r²SCAN+rVV10 gives amorphous Al41Mg27Hf18Si14 oxide (remark: a learned potential made the glass; this method failed its lab check; its conductivities tend to be low) a k_AF (T = 300 K) of 1.01 W/(m·K) and a D_th at 300 K of 0.419 mm²/s.